Computed values

Within AFQMC, tetragonal Li2TlPO4 in I-42m, #121 is found to have a cohesive energy of 4.688 eV/atom.